First-principles data

r²SCAN predicts that tetragonal Zr$_3$Tc$_2$Cu (P4/mmm) has a plasma energy of 4.97 eV, an rms band velocity at the Fermi level of 4.74 ×10⁵ m/s, a ρλ of 10.0 ×10⁻¹⁶ Ω m², an ω$_p$,min of 4.71 eV, a highest plasma frequency ω$_p$ in any direction of 5.47 eV and a figure of merit ρλ along the optimal transport axis of 8.58 ×10⁻¹⁶ Ω m².
r²SCAN gives tetragonal Nb$_5$Mo$_3$ (P4/mmm) a plasma energy of 7.11 eV, an rms band velocity at the Fermi level of 7.06 ×10⁵ m/s, a ρλ of 7.18 ×10⁻¹⁶ Ω m², an ω$_p$,min of 6.16 eV, a highest plasma frequency ω$_p$ in any direction of 7.54 eV and a figure of merit ρλ along the optimal transport axis of 6.34 ×10⁻¹⁶ Ω m².
r²SCAN gives orthorhombic SrCaCuGe$_2$Si (Fmmm) a plasma energy of 1.96 eV, an rms band velocity at the Fermi level of 4.60 ×10⁵ m/s, a ρλ of 60.7 ×10⁻¹⁶ Ω m², an ω$_p$,min of 1.47 eV, a highest plasma frequency ω$_p$ in any direction of 2.33 eV and a figure of merit ρλ along the optimal transport axis of 42.9 ×10⁻¹⁶ Ω m².
r²SCAN predicts that orthorhombic Mg$_3$Ni$_2$Ga$_9$ (Immm) has a plasma energy of 5.02 eV, an rms band velocity at the Fermi level of 8.26 ×10⁵ m/s, a ρλ of 16.5 ×10⁻¹⁶ Ω m², an ω$_p$,min of 4.47 eV, a highest plasma frequency ω$_p$ in any direction of 5.63 eV and a figure of merit ρλ along the optimal transport axis of 13.7 ×10⁻¹⁶ Ω m².
r²SCAN predicts that InHfS2 (R-3m) has a plasma energy of 4.27 eV, an rms band velocity at the Fermi level of 6.54 ×10⁵ m/s, a ρλ of 18.9 ×10⁻¹⁶ Ω m², an ω$_p$,min of 1.89 eV, a highest plasma frequency ω$_p$ in any direction of 5.06 eV and a figure of merit ρλ along the optimal transport axis of 13.7 ×10⁻¹⁶ Ω m².
r²SCAN predicts that hexagonal Y$_7$Pt$_3$ (P6$_3$mc) has a plasma energy of 1.26 eV, an rms band velocity at the Fermi level of 1.21 ×10⁵ m/s, a ρλ of 40.5 ×10⁻¹⁶ Ω m², an ω$_p$,min of 1.25 eV, a highest plasma frequency ω$_p$ in any direction of 1.26 eV and a figure of merit ρλ along the optimal transport axis of 40.1 ×10⁻¹⁶ Ω m².
r²SCAN predicts that tetragonal NiIrGa$_2$ (P4/mmm) has a plasma energy of 5.28 eV, an rms band velocity at the Fermi level of 6.53 ×10⁵ m/s, a ρλ of 11.8 ×10⁻¹⁶ Ω m², an ω$_p$,min of 5.08 eV, a highest plasma frequency ω$_p$ in any direction of 5.67 eV and a figure of merit ρλ along the optimal transport axis of 10.1 ×10⁻¹⁶ Ω m².
r²SCAN gives Ca5Au4Ge (P4/mmm) a plasma energy of 5.55 eV, an rms band velocity at the Fermi level of 7.08 ×10⁵ m/s, a ρλ of 12.4 ×10⁻¹⁶ Ω m², an ω$_p$,min of 3.97 eV, a highest plasma frequency ω$_p$ in any direction of 6.18 eV and a figure of merit ρλ along the optimal transport axis of 9.85 ×10⁻¹⁶ Ω m².
r²SCAN gives monoclinic Zr$_3$CoZn (C2/m) a plasma energy of 2.48 eV, an rms band velocity at the Fermi level of 2.06 ×10⁵ m/s, a ρλ of 17.9 ×10⁻¹⁶ Ω m², an ω$_p$,min of 1.99 eV, a highest plasma frequency ω$_p$ in any direction of 2.97 eV and a figure of merit ρλ along the optimal transport axis of 12.8 ×10⁻¹⁶ Ω m².
r²SCAN gives orthorhombic Ba$_3$Mg$_4$Si$_4$ (Immm) a plasma energy of 0.98 eV, an rms band velocity at the Fermi level of 3.90 ×10⁵ m/s, a ρλ of 212 ×10⁻¹⁶ Ω m², an ω$_p$,min of 0.56 eV, a highest plasma frequency ω$_p$ in any direction of 1.41 eV and a figure of merit ρλ along the optimal transport axis of 112 ×10⁻¹⁶ Ω m².
r²SCAN predicts that tetragonal CaIrCuGe$_2$ (I$\bar{4}$m2) has a plasma energy of 4.97 eV, an rms band velocity at the Fermi level of 6.52 ×10⁵ m/s, a ρλ of 13.5 ×10⁻¹⁶ Ω m², an ω$_p$,min of 4.87 eV, a highest plasma frequency ω$_p$ in any direction of 5.01 eV and a figure of merit ρλ along the optimal transport axis of 12.9 ×10⁻¹⁶ Ω m².
r²SCAN predicts that tetragonal Ca$_2$MgIr$_4$Ga$_3$ (P$\bar{4}$m2) has a plasma energy of 3.35 eV, an rms band velocity at the Fermi level of 5.12 ×10⁵ m/s, a ρλ of 24.5 ×10⁻¹⁶ Ω m², an ω$_p$,min of 2.50 eV, a highest plasma frequency ω$_p$ in any direction of 3.70 eV and a figure of merit ρλ along the optimal transport axis of 20.1 ×10⁻¹⁶ Ω m².